Computed values

1. La3CuSnS7 [P63]: r²SCAN isochoric specific heat at 298 K 0.336 J/(g K)
2. Ca2MoF8 [#12]: r²SCAN+U isochoric specific heat at 298 K 0.700 J/(g K)
3. CuUO4 (copper(II) uranate) [#14]: r²SCAN isochoric specific heat at 298 K 0.329 J/(g K)
4. Mg5VO6 [C2/m]: r²SCAN+U isochoric specific heat at 298 K 0.829 J/(g K)
5. TlHP2O7 [#14]: r²SCAN isochoric specific heat at 298 K 0.447 J/(g K)
6. SrCeN2 [#166]: r²SCAN isochoric specific heat at 298 K 0.347 J/(g K)
7. MgMnF6 [#148]: r²SCAN+U isochoric specific heat at 298 K 0.809 J/(g K)
8. MgSiTeO6 [#163]: r²SCAN isochoric specific heat at 298 K 0.534 J/(g K)